Simulation summary

## ZnSe (zinc(II) selenide) in P6_222, no. 180
PBEsol results
unit cell volume (Z = 3): 120.8 Å³

## CuPd2In3 in P-3m1, no. 164
LDA results
cell volume V: 98.64 Å³
number of atoms in the cell: 6

## Mg4Sn2STe5 in P3m1, no. 156
HSE03+SOC results
unit cell volume (12 atoms): 322.9 Å³

## CrSbS3 in Pnma
PBE results
unit cell volume: 414.4 Å³
number of atoms in the cell: 20
volume per atom: 20.72 Å³

## PbHgSTe in I-4m2, no. 119
r2SCAN results
unit cell volume (16 atoms): 445.9 Å³

## La2Ru6Si3Ge in P-6m2, no. 187
PET-OMAD-S (machine-learned potential) results
volume of the unit cell: 198.6 Å³
number of formula units Z: 1
volume per atom: 16.55 Å³

## ZrTa3AlC5 in R3m, no. 160
MACE-MPA-0 (machine-learned potential) results
unit cell volume (hexagonal axes, 30 atoms): 339.3 Å³

## MnCo2H3 in Immm, no. 71
r2SCAN results
volume of the unit cell: 81.96 Å³
number of atoms in the cell: 12

## Au2CuAl in Fm-3m, no. 225
r2SCAN results
volume of the unit cell (16 atoms): 241.8 Å³
volume per atom: 15.11 Å³

## Ni3Al4 in I4/mmm, no. 139
r2SCAN results
unit cell volume (Z = 2): 183.0 Å³

## K2PtCl6-type rubidium hexachlorotitanate
LDA results
volume of the conventional unit cell (Z = 4): 876.4 Å³
volume per atom: 24.34 Å³

## Pd3Ta2S8 in P-3m1, no. 164
HSE06+D3(BJ) results
volume of the conventional unit cell: 296.7 Å³
number of atoms in the cell: 13

## TiMoNi2Zn2 in P-3m1, no. 164
SevenNet-0 (machine-learned potential) results
unit cell volume: 80.44 Å³
number of atoms in the cell: 6

## TaTi3Co12 in Immm
PET-OMat-S (machine-learned potential) results
unit cell volume: 377.6 Å³
number of formula units Z: 2

## Mo4Ru5Al in P4/mmm, no. 123
PBEsol results
unit cell volume (10 atoms): 141.3 Å³

## K2Be5C3N8 in Pmm2
r²SCAN+rVV10 results
unit cell volume: 245.5 Å³
number of formula units Z: 1
volume per atom: 13.64 Å³